AuSb3S (P2_1/m) / r2SCAN+rVV10 / gold 5d density of states at the Fermi energy per eV per gold atom 0.035 / antimony 5s density of states at the Fermi energy per eV per antimony atom 0.016 / antimony 5p density of states at the Fermi energy per eV per antimony atom 0.18 / sulfur 3p density of states at the Fermi energy per eV per sulfur atom 0.13
Li3AlMo2O6(AsO4)2 (P-1) / r²SCAN / mean vibrational wavenumber of the Li sublattice 267 1/cm / mean vibrational wavenumber of the Al sublattice 409 1/cm / mean vibrational wavenumber of the Mo sublattice 282 1/cm / mean vibrational wavenumber of the As sublattice 334 1/cm / mean vibrational wavenumber of the O sublattice 477 1/cm
chalcopyrite ZnSnN2 (I-42d), -0.5% biaxial strain in the (001) plane / HSE / computed smallest direct gap 1.228 eV / strain energy 0.374 meV atom⁻¹ / average in-plane normal stress (+ tensile, − compressive) -0.892 GPa
Sr4Pd3Zn (Pmm2) / r2SCAN+rVV10 / density 5.50 g/cm³ / energy relative to competing phases 28 meV atom⁻¹ / cohesive energy (E_coh) 3.35 eV atom⁻¹ / N(E_F) 0.53 per eV per atom
ZnPbSSe (P-6m2) / GLLB-SC / directionally averaged hole effective mass (harmonic mean) 0.240 mₑ
Y2Pd3Al9 (C2/c) / r²SCAN / avg. Bader charge (Y) 1.44 e / avg. Bader charge (Pd) -3.46 e / avg. Bader charge (Al) 0.83 e
Ga2AlBSb4 (P3m1), +2% biaxial strain in the (0001) plane / rev-vdW-DF2 / volume per atom 28.1 Å³ per atom
In3Se2S2 (C2/m) / r2SCAN+rVV10 / heat of formation -0.65 eV atom⁻¹
weberite-type Gd3NbO7 (C222_1) / HSE / high-frequency dielectric constant ε_∞ 4.25 / optical index n 2.06 / Δn 0.044 / sub-bandgap reflectance 0.120 / electronic polarizability 18.8 Å³ per formula unit
La2Mn3ZnGe4 (P4_2/mcm) / r²SCAN / shear modulus 52 GPa / elastic modulus 129 GPa
Au3NbS3Se (R3m), with the lattice vectors of Ag3NbS3Se / GGA-PBEsol / elastic Debye temperature θ_D 193.5 K
NaTl-type LiGa(110) contact on rhombohedral LaAlO3(11-20) / r2SCAN+rVV10 with HSE06 band edges (remark: this method failed a lab check: a barrier's change between two metals on one substrate) / n-type barrier height 0.88 eV / p-type barrier height 4.37 eV
YPd5As (P4/mmm) / r²SCAN / (1/ρ)(dρ/dT) at 300 K 0.35 % per K / specific electrical resistance at 77 K 3.7 μΩ cm / resistivity of a 8 nm nanowire along the most favorable of the three axes at 300 K 46 μΩ cm / current-weighted carrier mean free path ℓ (300 K) 17 nm / Drude relaxation time at 300 K 23 fs / electron thermal conductivity k_e at 300 K (WF law) 35 W/m-K
SrLaPd4In2 (P-6m2), (10-11) surface plane, terminated by In over Pd / r²SCAN / work function φ 3.70 eV
La3BiTe3 (R-3) / HSE06 with spin–orbit coupling / 300 K thermoelectric power (TEP) without doping -118 μV K⁻¹ / 600 K thermoelectric power (TEP) without doping -80 μV K⁻¹ / 900 K thermoelectric power (TEP) without doping -83 μV K⁻¹
Zr3TiBi2 (Immm) / r²SCAN / per-atom electron population of the occupied Zr(4d) states 3.2 / band center ε_4d − E_F of occupied Zr states -1.81 eV / per-atom electron population of the occupied Ti(3d) states 2.9 / band center ε_3d − E_F of occupied Ti states -1.39 eV / per-atom electron population of the occupied Bi(6s) states 1.6 / band center ε_6s − E_F of occupied Bi states -11.99 eV